With DFT (r2SCAN), we obtain for Mn5NiSi6 (P21, #4) a volume of the conventional unit cell (24 atoms) of 278.9 Å³.

With hybrid DFT (HSE06), we obtain for kesterite Ag2ZnSnS4 a volume of the conventional unit cell (Z = 2) of 372.6 Å³.

Calculations on Bi2Mg6O9 (Aem2, #39) with r2SCAN+U yield a volume of the conventional unit cell of 792.2 Å³, a number of formula units Z of 4 and a volume per atom of 11.65 Å³.

With DFT (r2SCAN), we obtain for Sr6AlGa3As8 (P1, #1) a volume of the conventional unit cell of 487.6 Å³, a number of formula units Z of 1 and a volume per atom of 27.09 Å³.